Simulation summary

DFT-PBEsol gives Zn₄SeS₂Te (I4̄) (ε_biax = +1% in the (100) plane) a lowest ω_opt(Γ) (< 0 if imaginary) of 70.55 cm^-1, a relative permittivity ε_r (electronic contribution, averaged over directions) of 7.281 and a zero-frequency electronic refractive index (directional average) of 2.698.
r2SCAN+rVV10 gives SrYAgTe₂Se (Cmcm) a slope of E_g versus pressure of -55.3 meV/GPa, a calculated hydrostatic deformation potential of the gap (dE_g/dlnV) of 2.61 eV and a modulus of hydrostatic compression of 47.2 GPa.
r2SCAN+rVV10 gives RbGdTe₄ (P4/nbm) (absolute temperature 300 K) an a-axis lattice thermal conductivity of a single 100 nm grain of 1.4 W m-1 K-1, a single-grain lattice thermal conductivity κ_l (b axis, 100 nm grain) of 1.4 W m-1 K-1 and an intragrain lattice thermal conductivity along c for a grain size of 100 nm of 0.47 W m-1 K-1.
r2SCAN shifted to the HSE06 gap gives RaPm₂PdO₅ (P4/mbm) a long-wavelength index of refraction of 2.17, an ε_inf of 4.70, a refractive index at 589 nm of 2.22, a Δn (long-wavelength limit) of 0.069, a birefringence at 589 nm of 0.086 and an Abbe number of 28.
r2SCAN with HSE06 band edges gives a zirconium atom occupying a neodymium lattice site (Zr_Nd) in NdCuS₂ (P2₁/c) (growth conditions most conducive to defect formation) (remark: further charges may be stable) an E_form (E_F at midgap) of 0.83 eV.
DFT-r2SCAN predicts that a manganese–germanium defect pair (Mn_Ga–Ge_Ga) in wurtzite gallium nitride has a binding energy of the complex for Ge_Ga⁺¹ + Mn_Ga⁺¹ -> (Ge_Ga–Mn_Ga)⁺² (> 0 is attractive) of -0.32 eV, a binding energy of the complex for Ge_Ga⁺¹ + Mn_Ga⁰ -> (Ge_Ga–Mn_Ga)⁺¹ (> 0 is attractive) of 0.11 eV and a binding energy of the complex for Ge_Ga⁺¹ + Mn_Ga⁻¹ -> (Ge_Ga–Mn_Ga)⁰ (> 0 is attractive) of 0.52 eV.
r2SCAN0 predicts that cobalt carbonate (CoCO₃) (R3̄c) has a spin moment at the Co site of 2.68 μB.
r2SCAN+rVV10 predicts that IrVSe₄ (Cm) has an optical absorption per unit volume of a small spherical particle in water between 400 and 700 nm of 7.8 μm²/μm³ and an optical absorption per unit volume of a small spherical particle in water between 700 and 1350 nm of 2.8 μm²/μm³.